Simulation summary

| formula | symmetry | case | expt. | method | remark | result |
|---|---|---|---|---|---|---|
| Pb3SnSe4 | C2/m | at 1 GPa | - | DFT-HSE06 | - | maximum distance from Pb to its first-shell neighbors 3.076 angstrom; relative volume variation -1.858 % |
| ordered Ba₀.₂₅Ca₀.₇₅CO₃ | R32 | - | - | DFT-r2SCAN | - | E above hull 21 meV per atom; cohesive energy (E_coh) 6.06 eV/atom; theoretical density 3.06 g/cm3 |
| Ba3 F2 O5 Sc2 | I4/mmm | - | - | DFT-r2SCAN | - | frequency of the strongest IR mode 305 cm^-1; integrated intensity of the strongest infrared absorption band 4115 km/mol; total IR intensity 9178 km/mol; highest infrared-active longitudinal optical mode frequency 747 cm^-1 |
| Sr2GdNbO6 | P21/c | at 300 K | - | DFT-r2SCAN | - | wavenumber below which vibrational modes carry 50% of the heat current 59 cm^-1; wavenumber below which vibrational modes carry 90% of the heat current 176 cm^-1 |
| As3 S4 Y8 | C2/m | - | - | DFT-r2SCAN | - | real relative permittivity (n² − k²) at 633 nm -1.1; imaginary part of the relative permittivity at 633 nm 4.5 |
| Be1 Ga2 Ge1 N4 | Pmn2₁ | - | - | DFT-r2SCAN | - | cell volume per atom 10.3 Å3/atom |
| Np3 Pu1 Rb4 Se8 | R3̄m | - | - | r2SCAN+rVV10 | - | magnetization 0.39 T |
| Br4 Li1 Pb1 Rb1 | P2₁/m | - | - | r2SCAN shifted to the HSE06 gap + spin-orbit coupling | - | RI (long-wavelength limit) 1.97; high-frequency dielectric constant 3.88; n(589 nm) 2.06; birefringence in the long-wavelength limit 0.102; optical birefringence at 589 nm 0.116; Abbe number Vd 14 |
| Br1 Cl1 Pa1 Se2 | P1̄ | - | - | r2SCAN+rVV10 | - | average QTAIM charge of Pa 2.18 e; average QTAIM charge of Se -0.45 e; average QTAIM charge of Br -0.61 e; average QTAIM charge of Cl -0.67 e |
| TiV2W | P4/mmm | - | - | DFT-r2SCAN | - | D(EF) with spin-orbit interaction 0.87 per eV per atom; E_coh (SOC) 5.38 eV/atom |
| α-zinc metaphosphate | - | Oᵢ center | - | r2SCAN with HSE06 band edges | further charges may be stable | zero-phonon line (ZPL) for electron capture at q = 0 3.80 eV |
| orthorhombic stannous selenide | Pnma | structure from r2SCAN with the rVV10 vdW correction | smallest direct gap 1.3 eV (bulk) | G0W0@HSE06 | - | calculated smallest valence-to-conduction band separation at the same k-point 1.62 eV |
| Al1 Cu3 Mg2 O8 | P4₃32 | - | - | r2SCAN+U | - | theoretical density 4.67 g/cm3 |
| PtZn4 | I4/m | - | - | DFT-r2SCAN | - | shear modulus 53.5 GPa; elastic modulus (E) 142 GPa; Poisson coefficient 0.33; theoretical density 10.9 g/cm3; incompressibility K 135 GPa; A^U 0.93 |
| Ag1 Al2 Au1 Te4 | I4̄2m | - | - | r2SCAN+rVV10 | - | enthalpy of formation -0.32 eV/atom |
| Y3Pd4Ge6 | P21/m | - | - | DFT-r2SCAN | - | enthalpy of formation -0.78 eV/atom |
| ordered V₂Ga₀.₅Al₀.₅ | Cmmm | - | - | DFT-r2SCAN | - | free-carrier plasma frequency 2.62 eV; Fermi-surface rms average of vF 2.10 ×10⁵ m/s; ρ0 × λ 16.0 ×10⁻¹⁶ Ω m²; smallest principal plasma frequency 1.22 eV; maximum plasma energy ħω_p 3.57 eV; ρλ product along the best axis 8.69 ×10⁻¹⁶ Ω m² |
| Br4 F2 Rb2 Te1 | C2/m | - | - | r2SCAN + spin-orbit coupling | - | spin-orbit-induced spin splitting in the valence band 0.00 meV; spin-splitting parameter α of the valence band 0.00 eV Å; conduction-band spin splitting 0.00 meV; linear spin-splitting coefficient of the conduction band 0.00 eV Å |
| C₃H₁₄Cl₅N | Cc | - | - | r2SCAN+rVV10 | - | 2p orbital population per C atom (occupied states) 3.2; occupied C 2p band centre relative to the VBM -3.65 eV; 1s orbital population per H atom (occupied states) 0.7; occupied H 1s band centre relative to the VBM -4.74 eV; 2p orbital population per N atom (occupied states) 3.8; occupied N 2p band centre relative to the VBM -7.05 eV |
| InP/InAlAs (In fraction 0.8125) heterostructure on InP(110) | - | - | - | HSE06 + spin-orbit coupling | - | conduction band step from InP to In₀.₈₁₂₅Al₀.₁₈₇₅As -0.144 eV; valence band step from In₀.₈₁₂₅Al₀.₁₈₇₅As to InP -0.467 eV; calculated band gap of InP 1.384 eV; calculated band gap of In₀.₈₁₂₅Al₀.₁₈₇₅As 0.773 eV |
| Ta3GeC | Cmcm | - | - | DFT-r2SCAN | - | width of the hyperbolic region 0.00 eV; mean interband ε″ (800–2500 nm) 39 |
| Cu3Ga | Pm-3m | - | - | HISS | - | K0 128 GPa |
| Ge4 La2 Li1 Si2 | Cmmm | - | - | DFT-r2SCAN | - | average QTAIM charge of Li 0.82 e; average QTAIM charge of La 1.46 e; average QTAIM charge of Ge -0.48 e; average QTAIM charge of Si -0.91 e |
| Ag2 Cs2 Pu1 Se4 | C2/m | - | - | r2SCAN+rVV10 | - | electron effective mass for density of states calculations 8.4 m0; CB effective density of states at 300 K 6.1e+20 cm^-3; energy separation to the next conduction band of the same spin 0.08 eV; hole effective mass mh* 1.2 m0; density-of-states mass md* for holes 2.3 m0; 300 K effective density of valence-band states NV 8.6e+19 cm^-3 |
| ordered In₀.₅Al₀.₅As (110) surface | Pna2₁ | - | - | r2SCAN+rVV10 | - | E_surf 0.75 J/m² |
| Cu1 Ga2 Ni1 Sr2 | Ibam | - | - | DFT-r2SCAN | - | real relative permittivity (n² − k²) at 633 nm -4.8; imaginary part of the relative permittivity at 633 nm 12 |
| Mg3CdZn4Si6As12S2 | R3 | - | - | r2SCANh | - | enthalpy of formation -0.46 eV/atom |
| barium superoxide (Ba(O₂)₂) | C2/m | spin polarisation off | - | r2SCAN+rVV10 | - | cell volume per atom 13.7 Å3/atom |
| Bi3 Pd12 Sn1 | P4/mmm | - | - | DFT-r2SCAN | - | 6s orbital population per Bi atom (occupied states) 1.7; occupied Bi 6s band center relative to the Fermi level -11.54 eV; 6p orbital population per Bi atom (occupied states) 3.0; occupied Bi 6p band center relative to the Fermi level -4.73 eV |
| Sr4Au5Ge3 | Cm | - | - | DFT-HSE06 | - | mean density of states in a window of roughly ±0.4 eV centred on EF 0.238 states/eV per atom |
| Cr1 F4 O2 | P1̄ | - | - | r2SCAN + spin-orbit coupling | - | μ_orb of Cr (spins ∥ [1 0.67 0.21]) -0.031 Bohr magnetons |
| monoclinic GaAlO₃ | - | - | - | DFT-r2SCAN | - | C11 270 GPa; C12 115 GPa; C13 158 GPa; C22 384 GPa; C23 75.2 GPa; C33 402 GPa |